Calculations on Ca5Sn2P6 in Pbam with r²SCAN yield a nearest neighbours (Sn–P) of 2.48 Å and a nearest neighbours (Ca–P) of 2.90 Å. With r²SCAN, we obtain for a neutral Ag vacancy (site 1 of 5) in hexagonal PtAg15 intermetallic in P-6m2 (32-atom cell) a density of states within about 0.4 eV of the Fermi level of 0.277 states/eV per atom. With GGA-PBEsol, we obtain for Lu6TeO12 in R-3 a calculated band gap of 2.4 eV. Calculations on n-type carriers in monoclinic yttrium tungsten nitride YWN3 in P21/m with HSE06+SOC yield a highest power factor over relaxation time (300 K) of 3.5 ×10¹⁰ W/(m K² s), a highest power factor over relaxation time (600 K) of 9.2 ×10¹⁰ W/(m K² s) and a highest power factor over relaxation time (900 K) of 15 ×10¹⁰ W/(m K² s). Calculations on hexagonal ScMn6Sn6 intermetallic in P6/mmm with r²SCAN yield a log moment slope with log volume of 0.99 and a hydrostatic bulk modulus of 64.1 GPa. With r2SCAN+rVV10 with HSE06 band edges, we obtain for Pmn21 Cu2CdSiS4(010) on C2/c GdNbO4(110) (remark: 4f levels left out) a valence offset (film less substrate) of 1.83 eV and a conduction offset (film less substrate) of -1.00 eV. With GGA-PBEsol, we obtain for a neutral Ag vacancy in tetragonal Ba3MgAg2 intermetallic in P4/mmm (24-atom cell, from the pure elements) a formation energy of 0.5 eV. Calculations on MnRh2Ga in Fm-3m with r2SCAN+rVV10 yield a density of states within about 0.4 eV of the Fermi level of 0.585 states/eV per atom, a spin polarisation near the Fermi level of 61.75 % and a largest spin moment on one atom of 3.820 μB. Calculations on LaYAgZn in F-43m with PBEsol+SOC yield a lowest optical phonon at the zone centre (negative if imaginary) of 76.99 cm⁻¹. Calculations on a P substitutional on S in triclinic Sb2S3 in P-1 (site 2i at 0.28 0.43 0.61) with r2SCAN+rVV10 with HSE06 band edges yield a zero phonon line (electron capture at charge 0) of 1.46 eV, a relaxation energy (electron capture at charge 0) of 0.52 eV, a mean phonon energy (electron capture at charge 0) of 20 meV, a classical barrier to nonradiative capture (electron capture at charge 0) of 0.43 eV, an emission peak if radiative (electron capture at charge 0) of 0.94 eV and an emission width at 300 K (electron capture at charge 0) of 0.40 eV. With r²SCAN, we obtain for triclinic Rh3PtSn intermetallic in P-1 a formation energy of -0.2 eV/atom. Calculations on monoclinic AcLaTl2Te3Se in Pm with PET-OMat-S (machine-learned potential) yield a volume of 39 Å³/atom.